Cs5RbAs2 in No. 156 by PBEsol → unit cell volume (8 atoms) 366.7 Å³
distorted-rutile NbO2 in No. 88 by HISS → conventional cell volume (Z = 32) 1107 Å³
Mn8N in No. 225 by r2SCAN (remark: doubtful) → unit-cell volume 464.9 Å³, number of atoms in the cell 36
CaAg2GeF8 in Cmmm by PBEsol → cell volume V (24 atoms) 374.1 Å³, volume per atom 15.59 Å³
Bi4AuAg3Cs8 in No. 12 by PBEsol → volume of the unit cell 1346 Å³, number of atoms in the cell 32
CsCl-type CoSi by PBEsol → unit cell volume (Z = 1) 21.08 Å³
LiBSnO4 in No. 82 by PET-OMat-S (machine-learned potential) → unit cell volume 161.2 Å³, number of formula units Z 2
WMo in Cmmm by PBE → unit-cell volume 63.87 Å³, number of atoms in the cell 4, volume per atom 15.97 Å³
Pd5Ti in No. 216 by MACE-MPA-0 (machine-learned potential) → unit cell volume (24 atoms) 393.7 Å³
Hf3Te in No. 82 by PET-OMat-S (machine-learned potential) → unit cell volume (Z = 8) 709.3 Å³
Cd2BaO3 in No. 44 by r2SCANh → unit-cell volume 191.0 Å³, number of formula units Z 2
Ti5Cu2O12 in No. 14 by r2SCAN+U+rVV10 → volume of the unit cell (Z = 2) 388.4 Å³